Calculated properties

monoclinic CdSn2O2Br2 [No. 12] by rVV10 => bulk modulus B_0 30 GPa
orthorhombic RbC3O3N7 [No. 29] by DFT (r2SCAN) => E(VB) − E(VB−1) 0.00 eV
monoclinic NaAsS2 [No. 14], electrons in the conduction band by r²SCAN+SOC => peak thermoelectric power factor per relaxation time at 300 K 7.4 ×10¹⁰ W/(m K² s), peak thermoelectric power factor per relaxation time at 600 K 20 ×10¹⁰ W/(m K² s), peak thermoelectric power factor per relaxation time at 900 K 36 ×10¹⁰ W/(m K² s)
rhombohedral In4AlN2As3 [No. 160] by hybrid DFT (HSE06) => calculated energy band gap 0.00 eV